Calculated properties

Tl3CeAc2Se6 (space group C2/m)
functional: r²SCAN+rVV10
ΔE_hull: 23 meV per atom
cohesion energy: 4.56 eV per atom
crystallographic density Dx: 7.08 g/cm³